Computed values

| Compound | Space group | Method | Magnetization M [μB per atom] | measured |
|---|---|---|---|---|
| NaLuRhH6 | F-43m | r2SCAN | 0.00 | - |
| CoCu | P-6m2 | PBEsol | 0.78 | - |
| CoFeO(PO4) | C2/c | r2SCAN | 0.00 | - |
| LiNiRhGa4 | P4/mmm | r2SCAN | 0.00 | - |
| Sr(ClO2)2 (strontium chlorite) | Amm2 | r2SCAN | 0.00 | - |
| Sr3PuN4 | Fmm2 | r2SCAN | 0.25 | - |
| KBiZr2O6 | R3 | r2SCAN | 0.00 | - |
| RbSb(PF6)F3 | R3m | r2SCAN | 0.00 | - |
| Th2Zr3Si4 | P21/c | r2SCAN | 0.00 | - |
| LiSi2BO6 | P1 | PBEsol | 0.00 | - |
| Ba4Ta2O9 | P321 | r2SCAN | 0.00 | - |
| beta-manganese monoboride | - | r2SCAN | 1.04 | saturation moment per atom 0.96 μB (0 K) |